Simulation summary

At the WC level, the Ta-Mn-Ga compound TaMnGa in I4mm shows a density of states within about 0.2 eV of the Fermi level of 1.018 states/eV per atom, a mean Fermi velocity of 2.006 10⁵ m/s, a spin polarisation near the Fermi level of 3.33 % and a largest spin moment on one atom of 0.389 μB.
According to vdW-DF-cx, the La-Pt-Ni-Sn compound LaPtNiSn in R3m has a density of states within about 0.2 eV of the Fermi level of 0.621 states/eV per atom and a mean Fermi velocity of 4.561 10⁵ m/s.
At the DFT-PBEsol level, YZrF6 (yttrium zirconium fluoride) in Fm-3m (lattice fixed to that of ScZrF6) shows a density of states within about 0.2 eV of the Fermi level of 0.650 states/eV per atom.
According to AM05, NiGaSn2O6 (nickel gallium tin oxide) in R3 has a density of states within about 0.2 eV of the Fermi level of 0.329 states/eV per atom, a spin polarisation near the Fermi level of -79.89 % and a largest spin moment on one atom of 1.296 μB.
At the hybrid DFT (HSE06) level, W4AlGe in I422 shows a density of states within about 0.2 eV of the Fermi level of 0.469 states/eV per atom, a shear modulus (Hill average) of 116.4 GPa, a Young's modulus (Hill average) of 305.5 GPa, an elastic constant C11 of 411.1 GPa, an elastic constant C12 of 230.3 GPa and an elastic constant C13 of 187.4 GPa.
At the v2-sregTM level, Ta2N (tantalum nitride) in P-31m (+1.5% biaxial (0001) strain at constant perpendicular cell length) shows a density of states within about 0.2 eV of the Fermi level of 0.352 states/eV per atom.
At the PBEsol+SOC level, the Ca-La-Co-Ga compound CaLaCoGa in F-43m (remark: not the ground state) shows a density of states within about 0.2 eV of the Fermi level of 0.987 states/eV per atom, a largest spin moment on one atom of 1.314 μB and a largest orbital moment on one atom, in size of 0.134 μB.
According to DFT (r2SCAN), the Mg-Pt-Ni compound MgPt2Ni in Cmmm (shear strain of +2.25% between the [010] and [100] directions) has a density of states within about 0.2 eV of the Fermi level of 0.618 states/eV per atom, a mean Fermi velocity of 4.665 10⁵ m/s, a spin polarisation near the Fermi level of -46.18 %, a largest spin moment on one atom of 0.878 μB, an energy relative to the unstrained cell of 2.441 meV/atom and a shear stress of 2.436 GPa.